Simulation summary

Cs4ThO4 (space group C2/m); DFT-HSE06; theoretical least direct gap 3.43 eV; theoretical band gap with spin-orbit coupling 3.01 eV; theoretical least direct gap with spin-orbit coupling 3.26 eV
Sn3RuLa5 (space group P6_3/mcm); DFT-r2SCAN; colour CIELAB (L*) 76; colour CIELAB (a*) 0.00; colour CIELAB (b*) -1; colour CIELAB (C*) 1